the junction between Al0.75Ga0.25P and Al0.4375Ga0.5625P, (001) orientation, at the in-plane lattice constant of GaP was studied in HSE06 + SOC, where its electron barrier from the first layer into the second layer equals 0.193 eV, its hole barrier from the first layer into the second layer equals -0.183 eV, its calculated Eg(first layer) equals 2.206 eV and its calculated Eg(second layer) equals 2.216 eV. orthorhombic HgGeS (space group Pmmn) was studied in r2SCAN+rVV10, where its density of states at the Fermi level with spin-orbit coupling equals 0.06 per eV per atom.